Calculated properties

We ran r2SCAN on hexagonal CaPtSe₃ (No. 194) and found that its volume of the conventional unit cell (Z = 2) is 252.2 Å³.
When Mg2Zn3Se3Te2 (Cm) is calculated with PBEsol, the unit cell volume (20 atoms) is 523.6 Å³.
We ran r²SCAN+rVV10 on monoclinic AgAu(OH)₂ (No. 5) and found that its cell volume V (Z = 2) is 140.9 Å³.
We ran HSE06 on tetragonal Mg₂CdHgSe₄ (No. 82) and found that its cell volume is 443.7 Å³, its number of formula units Z is 2 and its volume per atom is 27.73 Å³.